First-principles data

- NbV₂C₂ (R3̄m): r2SCAN number of electrons in occupied 4d states per Nb atom 4.0, number of electrons in occupied 3d states per V atom 3.8, occupied V 3d band centre relative to EF -2.56 eV, number of electrons in occupied 2p states per C atom 3.3, occupied C 2p band centre relative to EF -4.67 eV
- Rb₃Mg₂H₇ (I4/mmm): r2SCAN number of electrons in occupied 4p states per Rb atom 6.0, normalized first moment of the occupied Rb 4p projected density of states about the VBM -10.09 eV, number of electrons in occupied 1s states per H atom 1.7, normalized first moment of the occupied H 1s projected density of states about the VBM -1.37 eV
- AgGeTaO5 (C2/c): r2SCAN number of electrons in occupied 4d states per Ag atom 9.9, normalized first moment of the occupied Ag 4d projected density of states about the VBM -1.10 eV, number of electrons in occupied 4s states per Ge atom 0.5, normalized first moment of the occupied Ge 4s projected density of states about the VBM -8.32 eV, number of electrons in occupied 4p states per Ge atom 0.9, normalized first moment of the occupied Ge 4p projected density of states about the VBM -5.23 eV
- Na₄Y₃ScTe₈ (R3̄m): r²SCAN+rVV10 number of electrons in occupied 4d states per Y atom 1.8, number of electrons in occupied 3d states per Sc atom 1.6, normalized first moment of the occupied Sc 3d projected density of states about the VBM -2.00 eV, number of electrons in occupied 5s states per Te atom 1.7, normalized first moment of the occupied Te 5s projected density of states about the VBM -10.37 eV, number of electrons in occupied 5p states per Te atom 4.8
- SrZnMnSe₃ (Cmcm): r2SCAN number of electrons in occupied 3d states per Zn atom 10, normalized first moment of the occupied Zn 3d projected density of states about the VBM -7.11 eV, number of electrons in occupied 3d states per Mn atom 5.3, normalized first moment of the occupied Mn 3d projected density of states about the VBM -2.99 eV, number of electrons in occupied 4p states per Se atom 5.2, normalized first moment of the occupied Se 4p projected density of states about the VBM -2.59 eV
- La₄PdN₂ (Cmcm): r2SCAN number of electrons in occupied 5d states per La atom 1.8, occupied La 5d band centre relative to EF -2.08 eV, number of electrons in occupied 4f states per La atom 0.2, occupied La 4f band centre relative to EF -2.11 eV, number of electrons in occupied 4d states per Pd atom 9.2, occupied Pd 4d band centre relative to EF -3.47 eV
- Ba₄CoTa₁₀O₃₀ (Imm2): r²SCAN+U number of electrons in occupied 5p states per Ba atom 5.9, normalized first moment of the occupied Ba 5p projected density of states about the VBM -10.81 eV, number of electrons in occupied 3d states per Co atom 7.2, normalized first moment of the occupied Co 3d projected density of states about the VBM -2.57 eV, number of electrons in occupied 5d states per Ta atom 2.3, normalized first moment of the occupied Ta 5d projected density of states about the VBM -3.95 eV
- C₁₆H₆O₁₀Ti₂ (I4₁22): r²SCAN+rVV10 number of electrons in occupied 3d states per Ti atom 1.9, normalized first moment of the occupied Ti 3d projected density of states about the VBM -3.47 eV, number of electrons in occupied 1s states per H atom 0.7, normalized first moment of the occupied H 1s projected density of states about the VBM -5.39 eV, number of electrons in occupied 2p states per C atom 2.5, normalized first moment of the occupied C 2p projected density of states about the VBM -4.71 eV
- ZnInF₅ (C2/c): r2SCAN number of electrons in occupied 3d states per Zn atom 9.9, normalized first moment of the occupied Zn 3d projected density of states about the VBM -2.72 eV, number of electrons in occupied 5s states per In atom 0.4, normalized first moment of the occupied In 5s projected density of states about the VBM -5.20 eV, number of electrons in occupied 5p states per In atom 0.5, normalized first moment of the occupied In 5p projected density of states about the VBM -3.40 eV
- Sc₂MgGeC (P4/mmm): r2SCAN number of electrons in occupied 2p states per C atom 3.8, occupied C 2p band centre relative to EF -2.56 eV
- InSn2Sb3 (I4/mmm): r²SCAN+rVV10 number of electrons in occupied 5s states per In atom 1.3, occupied In 5s band centre relative to EF -5.17 eV, number of electrons in occupied 5p states per In atom 1.8, number of electrons in occupied 5s states per Sn atom 1.6, occupied Sn 5s band centre relative to EF -6.89 eV, number of electrons in occupied 5p states per Sn atom 2.3
- C11H15CrN2O10 (C2/c): r²SCAN+rVV10 number of electrons in occupied 2p states per C atom 2.5, normalized first moment of the occupied C 2p projected density of states about the VBM -5.80 eV, number of electrons in occupied 2p states per O atom 4.8, normalized first moment of the occupied O 2p projected density of states about the VBM -4.57 eV